Calculated properties

Formula, Symmetry, Functional, Remark, Magnetic moment per formula unit [μB]
rubidium lithium oxide (RbLi5O3), "P4/mmm, tetragonal", GGA-PBE, -, 0.00
molybdenum iron boride (MoFe2B4), "Immm, orthorhombic", r²SCAN, -, 0.00
FeNi3Ge2O8, "P21/c, monoclinic", r²SCAN, -, 0.00
Pd-Ni compound Pd3Ni4, "R3m, rhombohedral", GGA-PBEsol, another spin order may be lower, 3.75
NiSb2F12, "P-1, triclinic", mBJ, other calculations of this phase find no net moment, 2.00
barium lanthanum ruthenium oxide (BaLaRu2O6), "P4/mmm, tetragonal", MS2, another spin order may be lower, 3.01
Hg4Se3S, "P-4m2, tetragonal", r²SCAN+rVV10, -, 0.00
zirconium titanium nitride (Zr2TiN4), "Pnma, orthorhombic", HSEsol, -, 0.00
CaMg4ZnP4, Pm, r²SCAN+rVV10, -, 0.00
yttrium gallium nitride (Y3GaN), "Pm-3m, cubic", r²SCAN+rVV10, -, 0.00
iron aluminum silicide (Fe3Al2Si4), "Cmcm, orthorhombic", revTPSS, -, 0.00
lithium aluminum oxide (LiAlO2), "P41212, tetragonal", r²SCAN, -, 0.00